MnSiO₃ (manganese metasilicate) (R3̄, rhombohedral) by DFT (PBEsol) -> net magnetic moment 0.00 μB/formula unit
La2CrPd3As4 (P-4m2) by r2SCAN meta-GGA -> net magnetic moment 3.84 μB per formula unit
Sc₂CrN₃ (C2/m, monoclinic) by optPBE-vdW -> magnetic moment per formula unit 0.01 μB
Ba₂AuO₃ (C2/m, monoclinic) by r2SCAN+rVV10 -> total magnetic moment 0.00 μB/formula unit
monoclinic sodium cobalt silicate by r2SCAN+U -> net moment 0.00 μB/formula unit
FeAg (P4/mmm, tetragonal) by DFT (PBE) -> magnetic moment 2.83 μB per formula unit
KBa₂BrO₆ (Fm3̄m, cubic) by r2SCAN meta-GGA -> net magnetic moment 0.00 μB/formula unit
Mo₂O₅(TeO₃) (P1̄, triclinic) by r2SCAN+rVV10 -> net magnetic moment 0.00 μB per formula unit
YRu₃B₂ (P6/mmm, hexagonal) by r2SCAN meta-GGA -> magnetic moment per formula unit 0.00 μB
ZnAl₂Te₄ (zinc aluminum telluride) (C2/m, monoclinic) by r2SCAN+rVV10 -> net magnetic moment 0.00 μB per formula unit
Pb(OH)Cl (lead hydroxychloride) (Pnma, orthorhombic) by r2SCAN meta-GGA -> total magnetic moment per formula unit 0.00 μ_B
CaCd2 (Imma) by r2SCAN meta-GGA -> total magnetic moment 0.00 μB per formula unit
NaLaHgI6 (P3) by DFT (PBE) -> total spin moment 0.00 μB/formula unit
ZnGa₂SiAs₄ (I4̄2m, tetragonal) by r2SCAN meta-GGA -> total spin moment per formula unit 0.00 μB
SrNb3O6 (P63/mcm) by r2SCAN meta-GGA -> total magnetic moment 0.00 μB/formula unit
Ti3N2Cl2 (R-3m) by r2SCAN meta-GGA -> net magnetic moment 0.00 μB/formula unit